Formula  Space group  System  Functional  Remark  Result  experimental value
MoIr3  P-6m2  -  PBEsol  -  density of states within about 0.2 eV of the Fermi energy 0.843 states/eV per atom; Fermi velocity averaged over the Fermi surface 4.734 10⁵ m/s; ħω_p (directional average) 6.679 eV; Drude ħω_p (ab-plane component) 7.369 eV; ω_p ∥ c 5.021 eV; orientationally averaged ρλ figure of merit 6.682 10⁻¹⁶ Ω m²  -
AgSb  P3m1  -  r2SCAN  doubtful  density of states within about 0.2 eV of the Fermi energy 0.380 states/eV per atom; Fermi velocity averaged over the Fermi surface 9.078 10⁵ m/s  -
MoSi2-type Ti2Pd  -  -0.75% biaxial strain in the (001) plane  PBEsol  -  density of states within about 0.2 eV of the Fermi energy 0.636 states/eV per atom; Fermi velocity averaged over the Fermi surface 4.137 10⁵ m/s; ħω_p (directional average) 4.546 eV; Drude ħω_p (ab-plane component) 4.741 eV; ω_p ∥ c 4.128 eV; orientationally averaged ρλ figure of merit 11.05 10⁻¹⁶ Ω m²  -
(100)-oriented CrMn2Se3 surface  Immm  3.7 Å film  PBEsol  -  density of states within about 0.2 eV of the Fermi energy 0.418 states/eV per atom; spin polarisation near the Fermi level 19.84 %; largest on-site spin moment 4.058 μ_B  -
CsCl-type YAg  -  -  BLYP  -  density of states within about 0.2 eV of the Fermi energy 0.663 states/eV per atom; Fermi velocity averaged over the Fermi surface 5.368 10⁵ m/s  -
L12 Ni3Ge  Pm-3m  -  WC  doubtful: the average over energy may be far from the value at the Fermi level itself, and can even change the other way  density of states within about 0.2 eV of the Fermi energy 0.588 states/eV per atom; Fermi velocity averaged over the Fermi surface 1.449 10⁵ m/s  -
V3S2  R32  on the lattice of Ni3S2  PBEsol  -  density of states within about 0.2 eV of the Fermi energy 1.029 states/eV per atom  -
layered LiNiO2  R-3m  -1.5% biaxial strain in the (0001) plane  PBE  doubtful: the average over energy may be far from the value at the Fermi level itself, and can even change the other way  density of states within about 0.2 eV of the Fermi energy 0.619 states/eV per atom  -
AlB2-type vanadium diboride  P6/mmm  +4.5% shear strain between [0001] and [11-20]  r2SCAN  -  density of states within about 0.2 eV of the Fermi energy 0.380 states/eV per atom; Fermi velocity averaged over the Fermi surface 5.103 10⁵ m/s; ħω_p (directional average) 6.161 eV; orientationally averaged ρλ figure of merit 7.251 10⁻¹⁶ Ω m²; strain energy 11.49 meV/atom; tangential stress 10.61 GPa  -
WRe7  P2/m  on the lattice of WMo7  PBEsol  doubtful: a control may not isolate what it is meant to, or may not be quite as described  density of states within about 0.2 eV of the Fermi energy 0.949 states/eV per atom  -
rock-salt yttrium monosulfide  -  at 1 GPa  LDA (VWN)  -  density of states within about 0.2 eV of the Fermi energy 0.433 states/eV per atom; Fermi velocity averaged over the Fermi surface 9.104 10⁵ m/s  -
B2 cobalt aluminide  Pm-3m  at 3 GPa  AM05  -  density of states within about 0.2 eV of the Fermi energy 0.391 states/eV per atom; Fermi velocity averaged over the Fermi surface 3.016 10⁵ m/s  -
HfNbB2  R-3m  -  PBE  -  density of states within about 0.2 eV of the Fermi energy 0.383 states/eV per atom; Fermi velocity averaged over the Fermi surface 6.299 10⁵ m/s  -
rock-salt scandium arsenide  -  -  LDA  -  density of states within about 0.2 eV of the Fermi energy 0.139 states/eV per atom; ħω_p (directional average) 3.108 eV; orientationally averaged ρλ figure of merit 37.47 10⁻¹⁶ Ω m²  -
D022 vanadium trialuminide  -  -  WC  -  density of states within about 0.2 eV of the Fermi energy 0.207 states/eV per atom; Fermi velocity averaged over the Fermi surface 2.153 10⁵ m/s  -
B2 ZnY  Pm-3m  -  PBEsol  -  density of states within about 0.2 eV of the Fermi energy 1.160 states/eV per atom; Fermi velocity averaged over the Fermi surface 2.868 10⁵ m/s; ħω_p (directional average) 4.151 eV; orientationally averaged ρλ figure of merit 10.17 10⁻¹⁶ Ω m²  -
PtCu3  Pm-3m  at 9 GPa  PBEsol  doubtful  density of states within about 0.2 eV of the Fermi energy 0.475 states/eV per atom; Fermi velocity averaged over the Fermi surface 5.098 10⁵ m/s  -
B11 ZrAg  P4/nmm  -  PBEsol  -  density of states within about 0.2 eV of the Fermi energy 0.554 states/eV per atom; Fermi velocity averaged over the Fermi surface 5.033 10⁵ m/s; ħω_p (directional average) 4.620 eV; Drude ħω_p (ab-plane component) 4.730 eV; ω_p ∥ c 4.391 eV; orientationally averaged ρλ figure of merit 12.57 10⁻¹⁶ Ω m²  -
CoRuGeSi  P21  -  PBE  doubtful  density of states within about 0.2 eV of the Fermi energy 0.363 states/eV per atom  -
PtCoNiSi6  I4mm  -  PBE  -  density of states within about 0.2 eV of the Fermi energy 0.164 states/eV per atom  -
scandium dihydride  Fm-3m  on the lattice of LuH2  PBEsol  -  density of states within about 0.2 eV of the Fermi energy 0.273 states/eV per atom; Fermi velocity averaged over the Fermi surface 5.053 10⁵ m/s  -
TaTiC  P3m1  on the lattice of TaVC  PBE  -  density of states within about 0.2 eV of the Fermi energy 0.847 states/eV per atom; Fermi velocity averaged over the Fermi surface 3.065 10⁵ m/s  -
face-centered cubic palladium  -  +1.2% uniaxial strain along [001]  PBE  -  density of states within about 0.2 eV of the Fermi energy 2.257 states/eV per atom; Fermi velocity averaged over the Fermi surface 2.767 10⁵ m/s; ħω_p (directional average) 6.945 eV; Drude ħω_p (ab-plane component) 6.938 eV; ω_p ∥ c 6.959 eV; orientationally averaged ρλ figure of merit 4.354 10⁻¹⁶ Ω m²  unstrained Pd (Fm-3m): plasma energy 6.5 eV (crystalline, Drude range up to 0.16 eV, damping 0.16 eV, optical), plasma energy 5.67 eV (from infrared Drude fit, optical), plasma energy 6.5 eV (crystalline, Drude fit)
TiAl  P-3m1  -  r2SCAN  -  density of states within about 0.2 eV of the Fermi energy 0.706 states/eV per atom; Fermi velocity averaged over the Fermi surface 3.982 10⁵ m/s; ħω_p (directional average) 4.524 eV; Drude ħω_p (ab-plane component) 5.242 eV; ω_p ∥ c 2.534 eV; orientationally averaged ρλ figure of merit 11.03 10⁻¹⁶ Ω m²  -